First-principles data

According to DD-r²SCANH, Al4TeSeS2 in #160 (at 1 GPa) has a computed energy band gap of 1.49 eV.

According to r2SCAN, Be2Ge2Sb3P in #5 has a bulk modulus K of 64 GPa.

According to r²SCAN with HSE06 band edges, the Be_B defect in Li3BS3 in #62 has an acceptor ionization energy (-/0) of 1.35 eV and a (-/0) acceptor level below the conduction band of 2.79 eV.

According to r2SCAN, α-TeO2 in #92 has a one-dimensional root-mean-square displacement of oxygen at 0 K of 6.4 pm, a one-dimensional root-mean-square displacement of oxygen at 300 K of 11.6 pm, a one-dimensional root-mean-square displacement of tellurium at 0 K of 3.5 pm and a one-dimensional root-mean-square displacement of tellurium at 300 K of 8.7 pm.